First-principles data

Ba$_{6}$Sb$_{2}$PN [#14] was studied in r²SCAN+rVV10, where its C$_{11}$ equals 43.6 GPa, its C$_{12}$ equals 28.6 GPa, its C$_{13}$ equals 27.5 GPa, its C$_{22}$ equals 49.7 GPa, its C$_{23}$ equals 21.9 GPa and its C$_{33}$ equals 59.3 GPa.
Within r2SCAN, ScCu [#62] is found to have a C$_{11}$ of 114 GPa, a C$_{12}$ of 71.7 GPa, a C$_{13}$ of 71.1 GPa, a C$_{22}$ of 148 GPa, a C$_{23}$ of 74.0 GPa and a C$_{33}$ of 119 GPa.